Task: estimate the HISS result for Cs2Pd3Se4 in Fmmm.
Answer: cell volume V 1073 Å³ and number of formula units Z 4

Q: What does GGA-PBEsol give for CaRu₃B₂ in P6/mmm, no. 191?
A: The cell volume V (Z = 1) is 77.40 Å³.